Simulation summary

[r2SCAN] hexagonal FeCo₃Ni₃B₃ (P6₃mc): net magnetic moment μ = 0.62 μ_B/atom
[r2SCAN] rhombohedral RaRhF₆ (R3̄m): net magnetic moment μ = 0.12 μ_B/atom
[r2SCAN] CeNp3O8 (Cmmm): net magnetic moment μ = 0.75 μ_B/atom
[r2SCAN] tetragonal La₂CoPtN (P4/mmm): net magnetic moment μ = 0.00 μ_B/atom
[r²SCAN+rVV10] Rb2CrF4 (I4/mmm): net magnetic moment μ = 0.57 μ_B/atom
[r²SCAN+rVV10] monoclinic Sc₂HBr₃ (C2/m): net magnetic moment μ = 0.17 μ_B/atom
[PBEsol] orthorhombic Co₆Fe₃Al₂In (Immm), -2.25% uniaxial deformation along [100], cell otherwise fixed: net magnetic moment μ = 1.25 μ_B/atom
[r²SCAN+U+rVV10] tetragonal Li₂SnF₆ (P4₂/mnm): net magnetic moment μ = 0.00 μ_B/atom
[r²SCAN+rVV10] Zn3TiGe2O9 (P-3): net magnetic moment μ = 0.00 μ_B/atom
[r2SCAN] triclinic Ba₃SrSb₂O₉ (P1̄): net magnetic moment μ = 0.00 μ_B/atom
[r2SCAN] rhombohedral Pa₃Rh₃Sb₄ (R3m): net magnetic moment μ = 0.00 μ_B/atom
[r²SCAN+U] tetragonal Sr₃Fe₂TiO₉ (P4/mmm): net magnetic moment μ = 0.53 μ_B/atom
[r²SCAN+rVV10] orthorhombic NbRuS₄ (Pnma): net magnetic moment μ = 0.00 μ_B/atom
[PBEsol] monoclinic CrSeBr (C2/m), uud state: net magnetic moment μ = 0.33 μ_B/atom
[r²SCAN+U] monoclinic Li₄Co₅SnO₁₂ (C2/m): net magnetic moment μ = 0.00 μ_B/atom
[HSE06] monoclinic La₂Zr₃N₆ (C2/m): net magnetic moment μ = 0.00 μ_B/atom
[r2SCAN] hexagonal ZrTi₂W₂AlC₄ (P6₃/mmc): net magnetic moment μ = 0.00 μ_B/atom
[r²SCAN+rVV10] cubic Mg₃As₂ (Ia3̄): net magnetic moment μ = 0.00 μ_B/atom
[LDA+U] cubic double perovskite Ba₂ErTaO₆: net magnetic moment μ = 0.30 μ_B/atom
[r²SCAN+rVV10] Ba2RhIr (R3m): net magnetic moment μ = 0.40 μ_B/atom
[HSEsol] RbAgNb4P2S20 (P1): net magnetic moment μ = 0.00 μ_B/atom
[r2SCAN] trigonal La₂HfO₄ (P3m1) (remark: the magnetic order is undecided): net magnetic moment μ = 0.04 μ_B/atom
[r2SCAN] GaAl2As3 (Cc): net magnetic moment μ = 0.00 μ_B/atom
[r2SCAN] tetragonal Y₂Si₂O₇ (P4₁2₁2): net magnetic moment μ = 0.00 μ_B/atom
[r2SCAN] tetragonal Y₃Mn₂N₆ (I4/mmm): net magnetic moment μ = 0.00 μ_B/atom
[r²SCAN+rVV10] PdUSe6 (P-1): net magnetic moment μ = 0.00 μ_B/atom
[optB86b-vdW] tetragonal CrRh₂Sn (I4/mmm): net magnetic moment μ = 0.00 μ_B/atom
[r2SCAN] BaZrWN4 (P212121): net magnetic moment μ = 0.00 μ_B/atom
[r2SCAN] Sc2Hf2Co3 (R-3m): net magnetic moment μ = 0.00 μ_B/atom
[r2SCAN] cubic NbNi₄Zn (F4̄3m) (remark: the magnetic order is undecided): net magnetic moment μ = 0.07 μ_B/atom
[r2SCAN] orthorhombic IrNi₅CuPd (Immm) (remark: doubtful): net magnetic moment μ = 0.51 μ_B/atom
[r2SCAN] Ba3CuIn (C2/m): net magnetic moment μ = 0.04 μ_B/atom